First-principles data

Q: What does r2SCAN+rVV10 give for Sr5Bi2OS [P4/mmm] (remark: has imaginary modes; without LO-TO splitting)?
A: The highest-frequency Γ mode without LO–TO splitting is 327 cm⁻¹.

Task: estimate the GGA-PBEsol result for La2AlPb [Amm2] (remark: without LO-TO splitting).
Answer: highest-frequency Γ mode without LO–TO splitting 236 cm⁻¹

Q: What does PET-OMat-S (machine-learned potential) give for Sr2AgAs [R-3m] (remark: without LO-TO splitting)?
A: The highest-frequency Γ mode without LO–TO splitting is 145 cm⁻¹.

Q: What does r²SCAN give for BaCuTeO6 [P312] (remark: without LO-TO splitting)?
A: The highest-frequency Γ mode without LO–TO splitting is 695 cm⁻¹.

Task: estimate the Stillinger-Weber (force field) result for HgCd2S2Se [R3m] (remark: without LO-TO splitting).
Answer: highest-frequency Γ mode without LO–TO splitting 369 cm⁻¹

Task: estimate the GGA-PBEsol result for 2H-YCuO2 [P63/mmc] (+1.2% shear strain between [11-20] and [1-100]) (remark: without LO-TO splitting).
Answer: highest-frequency Γ mode without LO–TO splitting 730 cm⁻¹

Task: estimate the GGA-PBEsol result for ZrTiPbO2 [Cmcm] (remark: without LO-TO splitting).
Answer: highest-frequency Γ mode without LO–TO splitting 570 cm⁻¹

Task: estimate the GGA-PBEsol result for PbCd3SeTe3 [Pmm2] (remark: without LO-TO splitting).
Answer: highest-frequency Γ mode without LO–TO splitting 164 cm⁻¹

Task: estimate the PET-OMAD-S (machine-learned potential) result for Sb2AlNAs2 [P-3m1] (remark: without LO-TO splitting).
Answer: highest-frequency Γ mode without LO–TO splitting 288 cm⁻¹

Q: What does r²SCAN give for RbCrSe2 [R3m] (remark: without LO-TO splitting)?
A: The highest-frequency Γ mode without LO–TO splitting is 268 cm⁻¹.

Q: What does GGA-PBEsol give for IrSnTe [P21/c] (-4.5% biaxial strain in the (001) plane, other dimensions held) (remark: without LO-TO splitting)?
A: The highest-frequency Γ mode without LO–TO splitting is 261 cm⁻¹.

Q: What does Stillinger-Weber (force field) give for Hg4Se3Te [R3m] (+1.2% biaxial strain in the (11-20) plane) (remark: without LO-TO splitting)?
A: The highest-frequency Γ mode without LO–TO splitting is 210 cm⁻¹.